| Crystal | Space group | Case | Functional | Result |
|---|---|---|---|---|
| Ni$_4$Mg$_2$AsP$_3$ | Amm2 | - | DFT (PBEsol) | atomic volume 14 A^3/atom |
| (001)-oriented Nb$_4$SbSe$_8$ surface | F$\bar{4}$3m | slab thickness = 15.8 Å | r2SCAN meta-GGA | average nearest-neighbour interatomic distance 2.581 Å; film thickness measured between the outermost atomic centers 13.96 Å; smallest interatomic separation 2.462 Å |